Mg3BeN2O in P4/mmm by DFT (r2SCAN) -> conventional cell volume 71.54 Å³, number of atoms in the cell 7, volume per atom 10.22 Å³
Cd<sub>2</sub>Hg<sub>2</sub>SeS<sub>2</sub>Te in Pm by DFT-PBEsol -> conventional cell volume 224.4 Å³, number of atoms in the cell 8
Fe<sub>6</sub>PtGe in P4/mmm by PET-OMat-S (machine-learned potential) -> conventional cell volume (8 atoms) 99.72 Å³
HCrO<sub>2</sub> in Pnma by DFT (r2SCAN) -> conventional cell volume 130.3 Å³, number of formula units Z 4, volume per atom 8.142 Å³
Rb<sub>4</sub>ZrTiSb<sub>4</sub> in I222 by DFT-PBEsol -> conventional cell volume (20 atoms) 816.2 Å³
Ta<sub>2</sub>MoRe in Fm-3m by MACE-MPA-0 (machine-learned potential) -> conventional cell volume (Z = 4) 266.7 Å³
NaVMo<sub>2</sub>O<sub>8</sub> in C2/m by r²SCAN+U -> conventional cell volume (Z = 2) 349.4 Å³, volume per atom 14.56 Å³
AlF<sub>3</sub> in R-3m by LAK -> conventional cell volume (hexagonal axes) 139.7 Å³, number of atoms in the cell 12